DFT results

## AgY<sub>3</sub>O<sub>6</sub> in P-1
r2SCAN with spin–orbit coupling results
remark: The undoped crystal's own electrons and holes change the coefficient by 10 μV/K or more up to 10¹⁸ per cm³ at 900 K, and the second set's often at heavier doping and lower temperature too. Those values hang on the gap, and on giving electrons and holes the same relaxation time. r2SCAN usually makes a gap too narrow. HSE06 gives these bands a gap of 2.47 eV
intrinsic electrical conductivity in the most conductive direction divided by the relaxation time at 900 K: 0.0042 ×10¹⁸ per Ω m s
undoped σ/τ along the second-best conducting axis at 900 K: 0.0010 ×10¹⁸ per Ω m s
σ<sub>3</sub>/τ (undoped, 900 K): 0.00063 ×10¹⁸ per Ω m s

## MgB<sub>2</sub>C<sub>2</sub> in Cmce
HSE06 with spin–orbit coupling results
undoped electrical conductivity over relaxation time along the a axis at 900 K: 0.00028 ×10¹⁸ per Ω m s
intrinsic b-axis conductivity per unit relaxation time (σ<sub>b</sub>/τ) at T = 900 K: 0.00027 ×10¹⁸ per Ω m s
intrinsic σ/τ along c at 900 K: 0.00012 ×10¹⁸ per Ω m s

## SnCu<sub>4</sub>P<sub>10</sub> in R3m
HSE06 with spin–orbit coupling results
undoped electrical conductivity over relaxation time along the a axis at 600 K: 0.00017 ×10¹⁸ per Ω m s
undoped electrical conductivity over relaxation time along the a axis at 900 K: 0.014 ×10¹⁸ per Ω m s
intrinsic σ/τ along c at 600 K: 0.00019 ×10¹⁸ per Ω m s
intrinsic σ/τ along c at 900 K: 0.013 ×10¹⁸ per Ω m s

## ZnGeSe<sub>2</sub> in P3m1
r2SCAN with spin–orbit coupling results
undoped electrical conductivity over relaxation time along the a axis at 600 K: 5.6e-05 ×10¹⁸ per Ω m s
undoped electrical conductivity over relaxation time along the a axis at 900 K: 0.0066 ×10¹⁸ per Ω m s
intrinsic σ/τ along c at 600 K: 1.9e-05 ×10¹⁸ per Ω m s
intrinsic σ/τ along c at 900 K: 0.0030 ×10¹⁸ per Ω m s